We ran r2SCAN+D3(BJ) on As₄SeS₃Cl₄ [Cm, no. 8] and found that its m_e* is 0.52 mₑ. When Cs2LiGaF6 [P-3m1] is calculated with DFT-r2SCAN, the bulk modulus K is 29 GPa. When MoYN₃ [Ama2, no. 40] (at 600 K) is calculated with DFT-r2SCAN, the a-axis lattice thermal conductivity of a single 100 nm grain is 3.5 W/(m K), the κ_L ∥ b (within one 100 nm grain) is 1.6 W/(m K) and the κ_L along c in a single 100 nm grain is 1.7 W/(m K). We ran DFT-r2SCAN on SnHf₃O₈ [P1, no. 1] (temperature: 300, grain: 20) and found that its largest eigenvalue of κ_lat (r2SCAN, phonon BTE, T = 300 K) is 7.65 W/(m K), its κ_L (avg., isotopically pure, 300 K, r2SCAN-BTE) is 6.90 W/(m K), its four-phonon scattering fraction for heat-carrying modes at 300 K from the Boltzmann transport equation with r2SCAN is 4.6 %, its phonon MFP at 50% of cumulative κ_L at 300 K from the Boltzmann transport equation with r2SCAN is 44.8 nm, its κ_ph,a (300 K, r2SCAN BTE) is 7.43 W/(m K) and its lattice thermal conductivity along the b axis at 300 K (BTE, r2SCAN) is 7.34 W/(m K). We ran DFT-HSE06 on an In dopant on a Cd site (InCd) in CdCu₂SiSeS₃ [Cm, no. 8] and found that its ε(+1/0) − E_v is 1.64 eV, its E_c − ε(+1/0) is 0.45 eV, its ε(0/-1) − E_v is 1.76 eV and its E_c − ε(0/-1) is 0.33 eV. We ran r2SCAN+rVV10 on ZnHSe [C2/m, no. 12] and found that its E_above_hull is 105 meV per atom, its atomisation energy per atom is 2.69 eV atom⁻¹ and its ρ is 3.96 g/cc. We ran DFT-r2SCAN on MgCuLaSe₃ [P2₁/m, no. 11] and found that its highest infrared-active longitudinal optical mode frequency is 271 cm⁻¹. When Al on Si's site in SiP2O7 [P63/m] is calculated with r2SCAN with HSE06 band edges (remark: further charges may be stable), the zero-phonon line for electron capture in charge state 0 is 6.17 eV, the reorganisation energy λ for electron capture by a centre of charge 0 is 1.66 eV, the avg. phonon energy (e⁻ capture at q = 0) is 100 meV, the lower bound on the HR factor for electron capture at charge 0 is 16.6, the classical ΔE_b for nonradiative electron capture at charge 0 is 3.06 eV and the vertical emission energy for radiative electron capture by the 0 state is 4.51 eV. When GaCu₃S₄ [I4̄2m, no. 121] is calculated with MS-B86bl, the electronic DOS in a window of about ±0.2 eV centered on the Fermi energy is 0.680 states/eV per atom. When SnNi₉Hf₂ [P4/mmm, no. 123] is calculated with DFT-r2SCAN, the g(E_F) is 0.15 per eV per atom. We ran r2SCAN+rVV10 with HSE06 band edges on orthorhombic GdScO₃(110) grown on rhombohedral GeSb₂Te₄(0001) (remark: 4f levels left out) and found that its valence band offset (GdScO₃ relative to GeSb₂Te₄) is -1.75 eV and its conduction band offset (GdScO₃ relative to GeSb₂Te₄) is 4.31 eV. We ran DFT-r2SCAN on Na₄O₆ [Cc, no. 9] and found that its calculated energy gap E_g in the insulating spin channel is 5.08 eV. We ran r2SCAN+rVV10 on C18H24CuN6O10 [P-1] and found that its E_above_hull is 198 meV per atom, its atomisation energy per atom is 4.76 eV atom⁻¹ and its ρ is 1.82 g/cc. We ran DFT-r2SCAN on HfGe3 [I4/mmm] and found that its ρ is 9.10 g/cc, its energy above the convex hull of competing phases is 304 meV per atom, its atomisation energy per atom is 4.56 eV atom⁻¹ and its total DOS at the Fermi energy is 0.47 per eV per atom. We ran DFT-r2SCAN on Cu₂Ra₃H₈ [R3̄m, no. 166] and found that its E_above_hull is 0.0 meV per atom, its atomisation energy per atom is 2.78 eV atom⁻¹, its ρ is 6.58 g/cc and its formation energy per atom including spin-orbit coupling is -0.405 eV atom⁻¹. We ran DFT-PBEsol on CsGaTe2 [Ama2] and found that its m_h* (harmonic average over directions) is 0.565 mₑ.